Calculated properties

Task: estimate the DFT (r2SCAN) result for Nb4MoRu3 in Pmmm.
Answer: elastic constant C11 311 GPa, elastic constant C12 203 GPa, elastic constant C13 194 GPa, elastic constant C22 347 GPa, elastic constant C23 189 GPa and elastic constant C33 352 GPa

Q: What does DFT (r2SCAN) give for Ba2TaOS3 in Immm?
A: The average net Bader charge per Ba atom is 1.47 e, the average net Bader charge per Ta atom is 2.26 e, the average net Bader charge per O atom is -1.28 e and the average net Bader charge per S atom is -1.31 e.